Within r²SCAN, rhombohedral Fe6Ga2BC (space group R-3m) is found to have a unit cell volume (hexagonal axes) of 348.6 Å³ and a number of atoms in the cell of 30. AuV2Te6 (space group C2/m) was studied in r2SCAN+rVV10, where its unit cell volume equals 476.5 Å³, its number of atoms in the cell equals 18 and its volume per atom equals 26.47 Å³.